{"formula": "amorphous (HfO2)0.71(Y2O3)0.232(Al2O3)0.058", "xc": "r2SCAN+rVV10", "remark": "a learned potential made the glass", "Cahill-Pohl minimum thermal conductivity at 300 K [W/(m K)]": 0.92, "Cahill-Pohl minimum thermal conductivity at high temperature [W/(m K)]": 1.0, "longitudinal speed of sound [km/s]": 4.90, "transverse speed of sound [km/s]": 2.59}
{"formula": "amorphous (SiO2)0.592(La2O3)0.124(TiO2)0.225(Al2O3)0.059", "xc": "r2SCAN+rVV10", "remark": "a learned potential made the glass", "Cahill-Pohl minimum thermal conductivity at 300 K [W/(m K)]": 0.96, "Cahill-Pohl minimum thermal conductivity at high temperature [W/(m K)]": 1.1, "longitudinal speed of sound [km/s]": 5.23, "transverse speed of sound [km/s]": 2.94}
{"formula": "amorphous As7S69Se24", "xc": "r2SCAN+rVV10", "remark": "a learned potential made the glass; its conductivities tend to be high", "Cahill-Pohl minimum thermal conductivity at 300 K [W/(m K)]": 0.28, "Cahill-Pohl minimum thermal conductivity at high temperature [W/(m K)]": 0.28, "longitudinal speed of sound [km/s]": 2.29, "transverse speed of sound [km/s]": 1.21}
{"formula": "amorphous (Y2O3)0.293(SiO2)0.496(Al2O3)0.211", "xc": "r2SCAN+rVV10", "remark": "a learned potential made the glass", "Cahill-Pohl minimum thermal conductivity at 300 K [W/(m K)]": 1.1, "Cahill-Pohl minimum thermal conductivity at high temperature [W/(m K)]": 1.3, "longitudinal speed of sound [km/s]": 6.12, "transverse speed of sound [km/s]": 3.26}